Computed values

With MACE-MPA-0 (machine-learned potential), we obtain for Co4Ni5 in #139 a volume of the conventional unit cell of 197.0 Å³ and a number of formula units Z of 2.
With SevenNet-l3i5 (machine-learned potential), we obtain for InScGe2O7 in C2 a unit-cell volume (Z = 2) of 289.7 Å³.
With MACE-MPA-0 (machine-learned potential), we obtain for L12 MnZn3 in #221 (remark: not the ground state) a unit cell volume of 56.51 Å³, a number of atoms in the cell of 4 and a volume per atom of 14.13 Å³.
Calculations on Sc5CS4 in C2/m with DFT (r2SCAN) yield a unit cell volume of 336.0 Å³ and a number of formula units Z of 2.
With DFT (PBEsol), we obtain for PbCd2SnSe4 in Fmmm a unit cell volume (64 atoms) of 1589 Å³.
Calculations on AgPSr in #194 with DFT (r2SCAN) yield a unit cell volume (Z = 2) of 139.9 Å³ and a volume per atom of 23.32 Å³.
Calculations on ordered Hf0.5Zr0.5O2 in #115 with DFT (PBE) yield a unit cell volume (6 atoms) of 68.49 Å³.
With DFT (PBEsol), we obtain for Mo13Nb3 in #221 a unit cell volume of 250.7 Å³ and a number of atoms in the cell of 16.
Calculations on CuGa2Pt8 in #12 with DFT (r2SCAN) yield a cell volume V (Z = 2) of 326.3 Å³.
Calculations on Ni2Pt9Ti in #123 with DFT (r2SCAN) yield a volume of the conventional unit cell of 174.5 Å³ and a number of atoms in the cell of 12.
With r2SCAN+U, we obtain for Ge2MgMnO6 in #15 a unit cell volume of 456.0 Å³ and a number of atoms in the cell of 40.
Calculations on F2Zn in #60 with r2SCAN+U yield a unit cell volume of 136.0 Å³ and a number of atoms in the cell of 12.
Calculations on NaAsS2 in C2/c with PET-OMat-S (machine-learned potential) yield a unit cell volume of 374.8 Å³ and a number of atoms in the cell of 16.
Calculations on AlCu3Ga2O6 in #12 with HISS yield a volume of the unit cell of 251.8 Å³, a number of formula units Z of 2 and a volume per atom of 10.49 Å³.
Calculations on Mg4CdBeS6 in P2/m with hybrid DFT (HSE06) yield a volume of the conventional unit cell (Z = 1) of 210.2 Å³.
With r2SCAN+U, we obtain for Cu3MnO6 in #164 a cell volume of 116.4 Å³ and a number of atoms in the cell of 10.